Calculated properties

crystal & space group & case & functional & remark & result \\
\hline
RhSrBaSi & R3m & - & PBEsol+DMFT & - & maximum dynamically screened moment of a d shell in the paramagnetic state 0.067 Bohr magnetons; largest equal-time local magnetic moment of any d shell 1.073 Bohr magnetons; mass enhancement factor 1.034 \\
Fe5Zn4Si & P4/mmm & - & PBEsol+DMFT & - & maximum dynamically screened moment of a d shell in the paramagnetic state 1.938 Bohr magnetons; largest equal-time local magnetic moment of any d shell 2.343 Bohr magnetons \\
RhCo$_2$Fe & Pmm2 & - & PBEsol+DMFT & not the ground state & maximum dynamically screened moment of a d shell in the paramagnetic state 1.772 Bohr magnetons; largest equal-time local magnetic moment of any d shell 2.398 Bohr magnetons; mass enhancement factor 2.592 \\
In$_2$PdF$_5$ & P4/mmm & +1% biaxial strain in the (001) plane & PBEsol+DMFT & - & maximum dynamically screened moment of a d shell in the paramagnetic state 1.658 Bohr magnetons; largest equal-time local magnetic moment of any d shell 1.739 Bohr magnetons \\
V5Ru4Ni & P4/mmm & - & PBEsol+DMFT & - & maximum dynamically screened moment of a d shell in the paramagnetic state 0.464 Bohr magnetons; largest equal-time local magnetic moment of any d shell 1.921 Bohr magnetons; mass enhancement factor 1.394 \\
orthorhombic NiGe & - & - & PBEsol+DMFT & - & maximum dynamically screened moment of a d shell in the paramagnetic state 0.026 Bohr magnetons; largest equal-time local magnetic moment of any d shell 0.985 Bohr magnetons; mass enhancement factor 1.157 \\
PbSn$_3$Co$_2$ & Fmm2 & - & PBEsol+DMFT & - & maximum dynamically screened moment of a d shell in the paramagnetic state 0.227 Bohr magnetons; largest equal-time local magnetic moment of any d shell 1.412 Bohr magnetons; mass enhancement factor 1.407 \\
Pt$_3$Co & Pmmm & (110) surface, 4.4 Å film & PBEsol+DMFT & - & maximum dynamically screened moment of a d shell in the paramagnetic state 1.804 Bohr magnetons; largest equal-time local magnetic moment of any d shell 2.002 Bohr magnetons \\